DFT results

Formula, Method, Remark, Schottky barrier height for holes [eV]
a-Al₂O₃ with a SbTa overlayer, r2SCAN with HSE06 band edges, a learned potential made the glass; doubtful, 3.67
film of I4/mcm Ta₂B(001) on Pnma CsPbBr₃(010), r2SCAN+rVV10 with HSE06 band edges, this method failed a lab check: a barrier's change between two metals on one substrate, 1.00
Co3Ir on amorphous HfO2, r2SCAN with HSE06 band edges, a learned potential made the glass; doubtful, 3.515